Calculations on WSTe [R3m] with PBE+D3(BJ) yield a conventional cell volume (hexagonal axes) of 185.1 Å³ and a number of formula units Z of 3.
With PET-OMAD-S (machine-learned potential), we obtain for Ca3Sr3As4P2 [P-62m] a volume of the unit cell of 322.6 Å³, a number of atoms in the cell of 12 and a volume per atom of 26.88 Å³.
Calculations on BeCaO2 [I-42d, No. 122] with PET-OMat-S (machine-learned potential) yield a unit cell volume (16 atoms) of 167.1 Å³.
Calculations on Heusler Ni2VGa with rVV10 yield a unit cell volume (Z = 4) of 198.1 Å³.